With OFR2, we obtain for SnZnRuTi (space group I-4m2, tetragonal) a volume of the conventional unit cell of 125.4 Å³, a number of atoms in the cell of 8 and a volume per atom of 15.67 Å³.
With DFT (LDA), we obtain for K2Te (space group Fm-3m) a volume of the conventional unit cell (12 atoms) of 496.7 Å³.
With RPBE, we obtain for GeSi<sub>4</sub> (space group R-3m, rhombohedral) a volume of the conventional unit cell (hexagonal axes) of 652.3 Å³ and a number of formula units Z of 6.
With DFT (PBE), we obtain for PdAu (space group R-3m) a volume of the conventional unit cell (hexagonal axes, Z = 3) of 100.4 Å³.
Calculations on AlZnPSe (space group R3m, rhombohedral) with hybrid DFT (HSE06) yield a volume of the conventional unit cell (hexagonal axes) of 259.9 Å³, a number of atoms in the cell of 12 and a volume per atom of 21.66 Å³.
Calculations on Al<sub>5</sub>NiTi<sub>2</sub> (space group P2, monoclinic) with MACE-MPA-0 (machine-learned potential) yield a volume of the conventional unit cell (Z = 1) of 122.9 Å³.
With DFT (r2SCAN), we obtain for orthorhombic calcium chloride (space group Pnnm, orthorhombic) a volume of the conventional unit cell of 168.5 Å³ and a number of formula units Z of 2.
With DFT (PBE), we obtain for stannic oxide (space group C2/c, monoclinic) a volume of the conventional unit cell (Z = 8) of 406.2 Å³ and a volume per atom of 16.92 Å³.
Calculations on MgZrNb2Al3 (space group P-6m2) with DFT (r2SCAN) yield a volume of the conventional unit cell of 124.9 Å³, a number of atoms in the cell of 7 and a volume per atom of 17.84 Å³.
With DFT (PBEsol), we obtain for ScYB<sub>4</sub> (space group Pmmm, orthorhombic) a volume of the conventional unit cell of 65.18 Å³ and a number of atoms in the cell of 6.
Calculations on vacancy-ordered double perovskite rubidium hexachlorostannate with TM yield a volume of the conventional unit cell (36 atoms) of 990.9 Å³.
With DFT (PBEsol), we obtain for Cd<sub>4</sub>SSe<sub>3</sub> (space group Pmm2, orthorhombic) a volume of the conventional unit cell of 217.8 Å³ and a number of formula units Z of 1.
Calculations on HgPb<sub>2</sub>S<sub>2</sub>I<sub>2</sub> (space group C2/m, monoclinic) with rev-vdW-DF2 yield a volume of the conventional unit cell of 453.1 Å³, a number of formula units Z of 2 and a volume per atom of 32.37 Å³.
With DFT (r2SCAN), we obtain for ErPtF7 (space group P21/c) a volume of the conventional unit cell of 490.0 Å³ and a number of atoms in the cell of 36.
With hybrid DFT (HSE06), we obtain for In<sub>7</sub>As<sub>2</sub>Sb<sub>5</sub> (space group R3m, rhombohedral) a volume of the conventional unit cell (hexagonal axes) of 1393 Å³ and a number of formula units Z of 3.
With r2SCAN+rVV10, we obtain for ThPbBr<sub>6</sub> (space group R-3, rhombohedral) a volume of the conventional unit cell (hexagonal axes) of 855.1 Å³, a number of formula units Z of 3 and a volume per atom of 35.63 Å³.
With DFT (r2SCAN), we obtain for HgCsSb (space group I4/mmm, tetragonal) a volume of the conventional unit cell (24 atoms) of 1411 Å³.
With DFT (r2SCAN), we obtain for CuGeAsS (space group Pca2<sub>1</sub>, orthorhombic) a volume of the conventional unit cell of 321.1 Å³, a number of atoms in the cell of 16 and a volume per atom of 20.07 Å³.
With DFT (PBEsol), we obtain for HgCd<sub>2</sub>S<sub>2</sub>Te (space group Imm2, orthorhombic) a volume of the conventional unit cell (Z = 2) of 332.5 Å³ and a volume per atom of 27.70 Å³.
With DFT (r2SCAN), we obtain for Mn3Fe5 (space group Pmm2) a volume of the conventional unit cell (Z = 1) of 98.72 Å³.
Calculations on CdBa<sub>2</sub>H<sub>6</sub> (space group I4/mmm, tetragonal) with TPSSh yield a volume of the conventional unit cell of 262.2 Å³, a number of atoms in the cell of 18 and a volume per atom of 14.57 Å³.
With DFT (r2SCAN), we obtain for Ga<sub>2</sub>ZnBa<sub>6</sub> (space group Immm, orthorhombic) a volume of the conventional unit cell (Z = 4) of 1585 Å³ and a volume per atom of 44.03 Å³.
Calculations on PdCsCl<sub>3</sub> (space group P6<sub>3</sub>/mmc, hexagonal) with PET-OMat-S (machine-learned potential) yield a volume of the conventional unit cell of 300.6 Å³ and a number of formula units Z of 2.
With PET-OMAD-S (machine-learned potential), we obtain for Al<sub>2</sub>AsP (space group R-3m, rhombohedral) a volume of the conventional unit cell (hexagonal axes, 12 atoms) of 203.4 Å³ and a volume per atom of 16.95 Å³.
Calculations on BaV<sub>2</sub>O<sub>6</sub>·H<sub>2</sub>O (space group P2<sub>1</sub>2<sub>1</sub>2<sub>1</sub>, orthorhombic) with optB86b-vdW yield a volume of the conventional unit cell (48 atoms) of 645.1 Å³ and a volume per atom of 13.44 Å³.
Calculations on HgCd<sub>4</sub>Te<sub>5</sub> (space group R3m, rhombohedral) with DFT (PBEsol) yield a volume of the conventional unit cell (hexagonal axes, 30 atoms) of 1029 Å³ and a volume per atom of 34.29 Å³.
With DFT (PBE), we obtain for WHfCAl (space group R3m, rhombohedral) a volume of the conventional unit cell (hexagonal axes, Z = 3) of 180.2 Å³.
With r2SCAN+D3(BJ), we obtain for CuC4NH3I (space group P-1) a volume of the conventional unit cell of 252.8 Å³ and a number of atoms in the cell of 20.
With DFT (PBEsol), we obtain for Ir<sub>2</sub>BaBAs (space group I4mm, tetragonal) a volume of the conventional unit cell (Z = 2) of 188.2 Å³.
Calculations on InNb<sub>6</sub>Ti (space group Amm2, orthorhombic) with SevenNet-0 (machine-learned potential) yield a volume of the conventional unit cell (16 atoms) of 298.6 Å³.
Calculations on PtPd (space group C2/m, monoclinic) with DFT (PBEsol) yield a volume of the conventional unit cell of 118.0 Å³ and a number of atoms in the cell of 8.
Calculations on WAgNi4 (space group F-43m) with DFT (PBEsol) yield a volume of the conventional unit cell (24 atoms) of 287.0 Å³.